Computed values

At the DFT-r2SCAN level, GeO2 on Ge(001) with B incorporated on Ge sites at the interface (1.55×10¹⁴/cm²) (remark: includes band bending; a lone dopant may differ; an idealized interface; this method failed its lab check) shows a ΔV_dopant (electron energy, GeO2 − Ge) of 0.38 eV.